CoInGaO$_{4}$ (P2/m) was studied in HSE06 hybrid DFT, where its total magnetic moment equals 0.00 μB/formula unit.
σ-nickel(II) pyrophosphate was studied in HSEsol (remark: not the ground state), where its net moment per formula unit equals 4.00 μB.
Within r2SCAN meta-GGA, Ba3Ag2AuBi3 (P63/mmc) is found to have a magnetic moment of 0.00 μB/formula unit.
Na$_{2}$EuSiO$_{4}$ (I-42m) was studied in r2SCAN meta-GGA, where its magnetic moment equals 7.00 μB per formula unit.
Mo$_{2}$CoGe (F-43m) was studied in TASK (remark: another spin order may be lower), where its magnetic moment equals 1.73 μB/formula unit.
Ca2AgIO6 (Pnnm) was studied in HSE06 hybrid DFT, where its total spin moment equals 0.00 μB per formula unit.
Within r2SCAN+U, NbV3O8 (Cmmm) is found to have a net magnetic moment of 4.00 μB/formula unit.
LiCaP (P63/mmc) was studied in LAK, where its total magnetic moment equals 0.00 μB/formula unit.